DFT results

crystal & symmetry & method & highest polar LO phonon frequency [cm⁻¹] \\
\hline
AuCuF5 & #15 & r²SCAN+rVV10 and HSE06 & 641 \\
CdTbCsSe3 & #63 & r²SCAN and r²SCAN+rVV10 & 220 \\
Sc2YN3 & #71 & DFT (r2SCAN) & 631 \\
cobaltous arsenate & #14 & r²SCAN+U and HSE06 & 919 \\
InAl3(BO3)4 & R32 & DFT (r2SCAN) & 1453 \\
LiCuVO4 & Imma & r²SCAN and HSE06 & 963 \\
SrS4O13 & C2/c & DFT (r2SCAN) & 1449 \\
Cs2Al2O9P2 & #2 & DFT (r2SCAN) & 1239 \\
FeAl2 & Fddd & r²SCAN and HSE06 & 413 \\
1T-Gd2CCl2 & - & r²SCAN+rVV10 and HSE06 & 540 \\
rubidium uranyl nitrate & #167 & DFT (r2SCAN) & 1581 \\
BaGaSbS4 & P21/m & r²SCAN and r²SCAN+rVV10 & 419 \\
C2H4Ba2F2O6S2 & P21/c & r²SCAN and r²SCAN+rVV10 & 3140 \\
Cs3IO5 & Cmcm & DFT (r2SCAN) & 764 \\
AgBiOF2 & Cmcm & DFT (r2SCAN) & 511 \\
BaNiF4 & Cmc21 & r²SCAN+U and HSE06 & 524 \\
Ba7HfB6O18 & #148 & DFT (r2SCAN) & 1349 \\
ordered Mg0.5Zn0.5Se0.5S0.5 & #156 & DFT (r2SCAN) & 396 \\
Rb2ZnCl4 & Pnma & r²SCAN and r²SCAN+rVV10 & 328 \\
Ti2KF7 & #10 & r²SCAN+U and HSE06 & 662 \\
Ba2Cu(AsO4)2 & C2/m & r²SCAN and HSE06 & 910 \\
Ga2Cu3CaSb2O12 & #201 & r²SCAN and HSE06 & 742 \\